r2SCAN+rVV10 with HSE06 band edges predicts that Pnma BeAl2O4(100) on P212121 BaSiO3(001) has a valence band step from BaSiO<sub>3</sub> to BeAl<sub>2</sub>O<sub>4</sub> of 0.172 eV and a conduction band step from BaSiO<sub>3</sub> to BeAl<sub>2</sub>O<sub>4</sub> of 2.12 eV.